Simulation summary

crystal, symmetry, functional, wavelength at the reflectance minimum [nm], reflectivity at the dip [%]
ordered Ba0.2Sr0.8NbO3, P4/mmm, r2SCAN meta-GGA, 510, 0.0
F1 La4 N3, Cmmm, r2SCAN meta-GGA, 600, 9
Cu2 Ga1 Ge1 Li4, P-4m2, r2SCAN meta-GGA, 420, 9
Cu2 Pt1 Sn1, Pmmn, r2SCAN meta-GGA, 510, 47
SrAg2AlSe4, I222, r2SCAN+rVV10, 640, 16
Y5ZrRu6, Immm, r2SCAN meta-GGA, 440, 36
Co1 Ni1 Si4 Y2, Amm2, r2SCAN meta-GGA, 690, 43
ordered Zr0.5Ti0.5Mn, P4/mmm, r2SCAN meta-GGA, 500, 41
Ca4YSe5, I4/mmm, r2SCAN+rVV10, 720, 5
Ba1 Hg2, P6/mmm, r2SCAN meta-GGA, 440, 36
Se6 Sn1 Ta3, P63/mcm, r2SCAN meta-GGA, 500, 33
Mg1 Si1, Cmcm, r2SCAN meta-GGA, 710, 40
Au5 Ca6 Sb1, Immm, r2SCAN meta-GGA, 440, 40
ordered NiIn0.5Al0.5, P4/mmm, r2SCAN meta-GGA, 640, 39
SrAu4, I4/mmm, r2SCAN meta-GGA, 670, 51
Al1 Sc1 Ti1 Zr1, P4/nmm, r2SCAN meta-GGA, 740, 57
Ga6 Gd2 Tc1, Fm-3m, r2SCAN meta-GGA, 450, 43
YCu2Sn2, P4/nmm, r2SCAN meta-GGA, 740, 52
Ag5 O5 Te1, C2/m, r2SCAN meta-GGA, 460, 17
Ga1 La3 O1, Pm-3m, r2SCAN+rVV10, 540, 58
In1 La2 Pd4 Si3, P-4m2, r2SCAN meta-GGA, 390, 31
Hf1 Pd3 Sb4 Sr2, P-4m2, r2SCAN meta-GGA, 520, 36
As2 Ru1 Ti6, P-62m, r2SCAN meta-GGA, 470, 47
Ag3 S2, Fdd2, r2SCAN meta-GGA, 500, 17
Mg3PdCu2, P4/mmm, r2SCAN meta-GGA, 620, 72
Ca1 Ir2 Sc1 Zr1, I-4m2, r2SCAN meta-GGA, 400, 39
Mo1 S3 Ti1, P21/m, r2SCAN meta-GGA, 570, 33
Au3 Nb1, P4/mmm, r2SCAN meta-GGA, 460, 41
Ag2 Pd1 Sc3, P4/mmm, r2SCAN meta-GGA, 490, 29
Au4 Ba1 Ca2, Immm, r2SCAN meta-GGA, 630, 49
Co1 Fe15, Pm-3m, r2SCAN meta-GGA, 390, 47
Cu2 Y2 Zn1, P4/mbm, r2SCAN meta-GGA, 440, 40